Computed values

Zr₄Ru₂NiGa (space group R-3m) was studied in PBEsol, where its conventional cell volume (hexagonal axes) equals 410.0 Å³, its number of formula units Z equals 3 and its volume per atom equals 17.08 Å³.

Within PET-MAD-S 1.6 (machine-learned potential), beta-W is found to have a cell volume V (8 atoms) of 129.4 Å³.

Ti2GaC MAX phase (space group P63/mmc) was studied in PBEsol, where its cell volume (Z = 2) equals 106.7 Å³ and its volume per atom equals 13.34 Å³.

Within r²SCAN+rVV10, PoSe₂ (space group Pnnm) is found to have a volume of the conventional unit cell (Z = 2) of 179.5 Å³.

Nb2S3Se (space group Pm) was studied in rVV10, where its volume of the conventional unit cell equals 124.6 Å³, its number of atoms in the cell equals 6 and its volume per atom equals 20.76 Å³.

Within LDA, CuAgAl2Se4 (space group I-4) is found to have a unit cell volume (16 atoms) of 352.0 Å³.

Y4SbTe3 (space group P-3m1) was studied in r2SCAN, where its unit-cell volume equals 237.2 Å³ and its number of formula units Z equals 1.

Within PBEsol, NaAlSe2 (space group P-3m1) is found to have a volume of the conventional unit cell (4 atoms) of 83.31 Å³ and a volume per atom of 20.83 Å³.

Within r2SCAN, FeB₄ (space group Pnnm) is found to have a cell volume of 71.18 Å³ and a number of atoms in the cell of 10.

Within PBEsol, Cu2SiS3 (space group Cm) is found to have a conventional cell volume of 413.9 Å³, a number of atoms in the cell of 24 and a volume per atom of 17.24 Å³.

Within PBEsol, Hf₃Co₄Ni₂Si₆ (space group C2/m) is found to have a volume of the conventional unit cell of 391.4 Å³ and a number of atoms in the cell of 30.

Within MS-B86bl, Ta₆FeAlGa (space group P-6) is found to have a conventional cell volume (Z = 1) of 147.7 Å³ and a volume per atom of 16.41 Å³.

Within EAM (force field), Co₆PdPtNi (space group Cm) is found to have a cell volume V of 214.3 Å³ and a number of atoms in the cell of 18.

Pb2HgUO8 (space group Pmmm) was studied in r2SCAN, where its cell volume V equals 176.2 Å³, its number of atoms in the cell equals 12 and its volume per atom equals 14.68 Å³.

ordered Hf₀.₅Zr₀.₅N (space group P4/mmm) was studied in PBE, where its volume of the unit cell equals 47.58 Å³ and its number of atoms in the cell equals 4.

In₄Si₃GeO₁₄ (space group Pm) was studied in PBEsol, where its cell volume equals 264.3 Å³, its number of formula units Z equals 1 and its volume per atom equals 12.01 Å³.

ScInN₂ (space group Pmc2₁) was studied in r2SCAN, where its conventional cell volume equals 119.4 Å³, its number of formula units Z equals 2 and its volume per atom equals 14.93 Å³.

CaScS₂ (space group R-3m) was studied in r2SCAN, where its volume of the unit cell (hexagonal axes, Z = 3) equals 239.5 Å³.

Within MACE-MPA-0 (machine-learned potential), Zr₃TiSi₄ (space group Pm) is found to have a cell volume of 135.7 Å³ and a number of formula units Z of 1.

NaPaBr₄ (space group C2/m) was studied in r²SCAN+rVV10, where its unit cell volume (Z = 2) equals 380.3 Å³.

Fe₂Tl₂F₇ (space group Imma) was studied in PBE+U, where its cell volume (Z = 4) equals 723.4 Å³.

Within PBEsol, Hf₃Ga₃AlTl₅ (space group F222) is found to have a volume of the unit cell (Z = 4) of 969.1 Å³ and a volume per atom of 20.19 Å³.

ThNi₂Si₂ (space group I4/mmm) was studied in r2SCAN, where its cell volume equals 157.7 Å³, its number of formula units Z equals 2 and its volume per atom equals 15.77 Å³.

Within r²SCAN+rVV10, Ga8Ge (space group Fmmm) is found to have a cell volume V (Z = 4) of 643.7 Å³ and a volume per atom of 17.88 Å³.

ScAg₃GaBi₃ (space group P3m1) was studied in r²SCAN+rVV10, where its cell volume V equals 1923 Å³ and its number of atoms in the cell equals 80.

ZrNi₂ (space group I4/mmm) was studied in PET-OMat-S (machine-learned potential), where its unit-cell volume equals 86.73 Å³, its number of atoms in the cell equals 6 and its volume per atom equals 14.45 Å³.

Within PET-MAD-S 1.6 (machine-learned potential), La₅N₄P (space group C2/m) is found to have a volume of the unit cell (Z = 2) of 392.9 Å³.

Within PBEsol, CdSnS₂ (space group P4/mmm) is found to have a cell volume of 86.28 Å³ and a number of atoms in the cell of 4.

ZrPt₅Zn₄ (space group P4/mmm) was studied in r2SCAN, where its volume of the conventional unit cell equals 148.6 Å³ and its number of formula units Z equals 1.

AlB2-type VB2 (space group P6/mmm) was studied in WC, where its conventional cell volume equals 23.20 Å³, its number of atoms in the cell equals 3 and its volume per atom equals 7.733 Å³.

Rb₂AgHgF₆ (space group I4/m) was studied in r2SCAN, where its volume of the unit cell equals 355.8 Å³, its number of formula units Z equals 2 and its volume per atom equals 17.79 Å³.

MoTi₃C₂Si₂ (space group Pmm2) was studied in r²SCAN+SOC, where its volume of the unit cell (8 atoms) equals 108.1 Å³.